Simulation summary

Within r2SCAN, T-NbYO<sub>4</sub> is found to have a ΔH<sub>f</sub> of -3.46 eV/atom.
C<sub>26</sub>H<sub>28</sub>O<sub>2</sub>S<sub>4</sub> (P-1, No. 2) was studied in r2SCAN+rVV10, where its ΔH<sub>f</sub> equals -0.10 eV/atom.
GaPdRhHf (F-43m, No. 216) was studied in r2SCAN, where its Fermi-level density of states g(E<sub>F</sub>) in the presence of SOC equals 0.58 per eV per atom.
Within r2SCAN+rVV10, C<sub>6</sub>H<sub>10</sub>CuLi<sub>2</sub>O<sub>11</sub> (P-1, No. 2) is found to have a ΔE<sub>hull</sub> of 74 meV per atom, a cohesive energy of 4.69 eV/atom and a theoretical density of 2.04 g/cm3.